Computed values

- Rb2CuMoF6 (Fm-3m): PBE calculated density 4.50 g cm⁻³, decomposition energy (negative if stable) 209 meV/atom, cohesive energy Ec 4.04 eV atom⁻¹
- LiScSiAs (#129): r2SCAN calculated density 3.78 g cm⁻³, decomposition energy (negative if stable) 162 meV/atom, cohesive energy Ec 4.07 eV atom⁻¹, DOS at EF 0.30 per eV per atom
- Be₁₅Al₂Si₂C₁₁ (#156): r2SCAN calculated density 2.69 g cm⁻³, cohesive energy Ec 5.49 eV atom⁻¹
- CsRhPtPb₂ (#12): PBE calculated density 9.14 g cm⁻³, cohesive energy Ec 3.73 eV atom⁻¹, DOS at EF 0.29 per eV per atom
- Th₄H₃(NH₂)N₄ (#1): r2SCAN+rVV10 calculated density 8.67 g cm⁻³, decomposition energy (negative if stable) 43 meV/atom, cohesive energy Ec 5.67 eV atom⁻¹
- ZrTa2V6 (P-3m1): PBE calculated density 8.97 g cm⁻³, cohesive energy Ec 6.14 eV atom⁻¹, DOS at EF 1.59 per eV per atom
- ThRu2P2 (I4/mmm): r2SCAN calculated density 9.70 g cm⁻³, decomposition energy (negative if stable) 58 meV/atom, cohesive energy Ec 6.14 eV atom⁻¹, DOS at EF 0.49 per eV per atom
- CrTcCl₆ (#146): r2SCAN+U calculated density 3.11 g cm⁻³, decomposition energy (negative if stable) 18 meV/atom
- ferberite (ferrous tungstate): r2SCAN+U calculated density 7.46 g cm⁻³ [lab value: density 7.5 g/cm³ (ferberite, specific gravity)]
- Ba₃Au₂O₄Br₂ (#139): rev-vdW-DF2 calculated density 7.52 g cm⁻³, decomposition energy (negative if stable) 60 meV/atom, DOS at EF 0.10 per eV per atom
- NaMnWBr₆ (#149): r2SCAN+U calculated density 4.69 g cm⁻³, decomposition energy (negative if stable) 4 meV/atom
- Cs₂AgRhF₆ (#225): r2SCAN calculated density 5.67 g cm⁻³, decomposition energy (negative if stable) -36 meV/atom, cohesive energy Ec 3.77 eV atom⁻¹
- diboron trioxide (#9): r2SCAN calculated density 1.99 g cm⁻³, decomposition energy (negative if stable) 24 meV/atom, cohesive energy Ec 6.70 eV atom⁻¹ [lab value: B2O3 (amorphous): density 1.8 g/cm³ (ambient conditions); B2O3 (phase not stated): cohesive energy 6.467 eV per atom (heats of formation)]
- calcium magnesium nitride (#164): r2SCAN calculated density 2.94 g cm⁻³
- Ca₄HfN₄ (#2): PBE calculated density 4.28 g cm⁻³, decomposition energy (negative if stable) -21 meV/atom, cohesive energy Ec 5.05 eV atom⁻¹
- Hg26Pb15Se11 (P4/mmm): r2SCAN calculated density 10.59 g cm⁻³, decomposition energy (negative if stable) 23 meV/atom, cohesive energy Ec 1.84 eV atom⁻¹, DOS at EF 0.24 per eV per atom